## Br₂ClU (space group Cmcm)
r2SCAN+rVV10 results
hole mass within layers: 1.4 m_e
hole density of states mass: 5.0 m_e
effective density of valence states at 300 K: 2.8e+20 per cm³
distance to the next valence band of its spin: 0.00 eV
distance to the valence top of the other spin: 2.74 eV

## Cl₆MnY (space group C2)
r2SCAN+U+rVV10 results
hole mass within layers: 3.0 m_e
hole density of states mass: 2.0 m_e
effective density of valence states at 300 K: 7.2e+19 per cm³
distance to the next valence band of its spin: 0.82 eV
distance to the valence top of the other spin: 0.89 eV